Calculated properties

Compound, Space group, Case, Functional, Result
tetragonal CaPd2In7 intermetallic, "I4/mmm, no. 139", -, r2SCAN meta-GGA, mean Bader charge (Ca) 1.28 e; mean Bader charge (Pd) -0.91 e; mean Bader charge (In) 0.08 e
tetragonal strontium scandium iridium germanide (Sr2ScIr4Ge3), "P-4m2, no. 115", "Sb incorporated on the Ge sublattice (SbGe) (4-fold site), 1 in 12", r2SCAN meta-GGA, lattice constant a 4.198 Å; lattice constant c 11.03 Å; mean distance from the doped site to its 4 nearest neighbours 2.840 Å; change in volume per atom 0.586 %
tetragonal NbPd14Ag intermetallic, "P4/mmm, no. 123", -, r2SCAN meta-GGA, unscreened plasma energy of free electrons 4.08 eV; least unscreened plasma energy over polarisations 3.55 eV; lowest plasmon 8.11 eV; plasmonic quality −ε1/ε2 at 633 nm 0.53; sunlight absorbed by an opaque piece 29 %; daylight through a 10 nm film 18 %
monoclinic Ge2AsTe6, "C2/c, no. 15", -, r2SCAN+rVV10, elastic constant (C46) 0.6 GPa